compound & space group & theory & result \\
\hline
ScMnSi & P4/nmm & r²SCAN & Im ε$_{inter}$ at ħω = 3 eV 13; Im ε$_{inter}$ at ħω = 5 eV 8.8 \\
Y$_6$PSe$_5$ & C2/m, no. 12 & r²SCAN & Im ε$_{inter}$ at ħω = 3 eV 1.9; Im ε$_{inter}$ at ħω = 5 eV 7.5 \\
BaCaGaGeN & P2$_1$/m, no. 11 & r²SCAN & Im ε$_{inter}$ at ħω = 0.5 eV 0.08; Im ε$_{inter}$ at ħω = 0.75 eV 3.0; Im ε$_{inter}$ at ħω = 1 eV 5.9; Im ε$_{inter}$ at ħω = 1.25 eV 8.0; Im ε$_{inter}$ at ħω = 1.5 eV 9.8; Im ε$_{inter}$ at ħω = 2 eV 8.6 \\
Sc$_6$Ag$_5$Ga & Cmmm, no. 65 & r²SCAN & Im ε$_{inter}$ at ħω = 0.5 eV 68; Im ε$_{inter}$ at ħω = 0.75 eV 24; Im ε$_{inter}$ at ħω = 1 eV 12; Im ε$_{inter}$ at ħω = 1.25 eV 12; Im ε$_{inter}$ at ħω = 1.5 eV 11; Im ε$_{inter}$ at ħω = 2 eV 8.3 \\
Sc$_2$CoNi$_3$ & R-3m, no. 166 & r²SCAN & Im ε$_{inter}$ at ħω = 0.5 eV 84; Im ε$_{inter}$ at ħω = 0.75 eV 71; Im ε$_{inter}$ at ħω = 1 eV 44; Im ε$_{inter}$ at ħω = 1.25 eV 35; Im ε$_{inter}$ at ħω = 1.5 eV 37; Im ε$_{inter}$ at ħω = 2 eV 24 \\
CaPd3Pt2 & P6/mmm & r²SCAN & Im ε$_{inter}$ at ħω = 0.5 eV 70; Im ε$_{inter}$ at ħω = 0.75 eV 47; Im ε$_{inter}$ at ħω = 1 eV 41; Im ε$_{inter}$ at ħω = 1.25 eV 36; Im ε$_{inter}$ at ħω = 1.5 eV 25; Im ε$_{inter}$ at ħω = 2 eV 19 \\
Cu$_2$SF & R-3m, no. 166 & r²SCAN & Im ε$_{inter}$ at ħω = 0.5 eV 19; Im ε$_{inter}$ at ħω = 0.75 eV 14; Im ε$_{inter}$ at ħω = 1 eV 3.0; Im ε$_{inter}$ at ħω = 1.25 eV 0.87; Im ε$_{inter}$ at ħω = 1.5 eV 1.6; Im ε$_{inter}$ at ħω = 2 eV 1.3 \\
Pd$_3$AuAl$_4$ & R3, no. 146 & r²SCAN & Im ε$_{inter}$ at ħω = 0.5 eV 3.5; Im ε$_{inter}$ at ħω = 0.75 eV 18; Im ε$_{inter}$ at ħω = 1 eV 29; Im ε$_{inter}$ at ħω = 1.25 eV 30; Im ε$_{inter}$ at ħω = 1.5 eV 26; Im ε$_{inter}$ at ħω = 2 eV 16 \\
La3Ag3Ga8 & Immm & r²SCAN & Im ε$_{inter}$ at ħω = 0.5 eV 49; Im ε$_{inter}$ at ħω = 0.75 eV 50; Im ε$_{inter}$ at ħω = 1 eV 37; Im ε$_{inter}$ at ħω = 1.25 eV 34; Im ε$_{inter}$ at ħω = 1.5 eV 38; Im ε$_{inter}$ at ħω = 2 eV 28 \\
La$_2$Ru$_3$ & Fdd2, no. 43 & r²SCAN & Im ε$_{inter}$ at ħω = 3 eV 21; Im ε$_{inter}$ at ħω = 5 eV 8.8 \\
BaMg$_2$PtGe & I4mm, no. 107 & r²SCAN & Im ε$_{inter}$ at ħω = 3 eV 12; Im ε$_{inter}$ at ħω = 5 eV 4.6 \\
PuAl2 & Fd-3m & r²SCAN & Im ε$_{inter}$ at ħω = 0.5 eV 80; Im ε$_{inter}$ at ħω = 0.75 eV 53; Im ε$_{inter}$ at ħω = 1 eV 38; Im ε$_{inter}$ at ħω = 1.25 eV 34; Im ε$_{inter}$ at ħω = 1.5 eV 26; Im ε$_{inter}$ at ħω = 2 eV 20 \\
Y2Pt6ZnB & R-3m & r²SCAN & Im ε$_{inter}$ at ħω = 0.5 eV 38; Im ε$_{inter}$ at ħω = 0.75 eV 29; Im ε$_{inter}$ at ħω = 1 eV 25; Im ε$_{inter}$ at ħω = 1.25 eV 25; Im ε$_{inter}$ at ħω = 1.5 eV 24; Im ε$_{inter}$ at ħω = 2 eV 23 \\
Zr6NiTe2 & P-62m & r²SCAN & Im ε$_{inter}$ at ħω = 3 eV 16; Im ε$_{inter}$ at ħω = 5 eV 9.4 \\
SrCa5Pd6 & Immm & r²SCAN & Im ε$_{inter}$ at ħω = 3 eV 5.5; Im ε$_{inter}$ at ħω = 5 eV 3.8 \\
TaNbCrRu & F-43m, no. 216 & r²SCAN & Im ε$_{inter}$ at ħω = 3 eV 27; Im ε$_{inter}$ at ħω = 5 eV 18 \\